Task: estimate the r2SCAN+U result for Ca₂Co₂B₂P₄O₁₆(OH)₂·4H₂O (P-1, No. 2).
Answer: density of states effective mass for electrons 19 m₀, effective density of states in the conduction band at room temperature 2.1e+21 per cm³, ΔE to next CB (same spin) 0.02 eV, energy offset to the CBM of the other spin channel 1.38 eV, m_h* (DOS) 15 m₀ and effective density of states in the valence band at room temperature 1.5e+21 per cm³

Task: estimate the r2SCAN+U result for ordered Sr₀.₇₅Ca₀.₂₅VO₃ (P2/m, No. 10).
Answer: density of states effective mass for electrons 1.8 m₀, effective density of states in the conduction band at room temperature 6.2e+19 per cm³, ΔE to next CB (same spin) 0.66 eV, hole effective mass m_h* 4.9 m₀, m_h* (DOS) 10 m₀ and effective density of states in the valence band at room temperature 8.4e+20 per cm³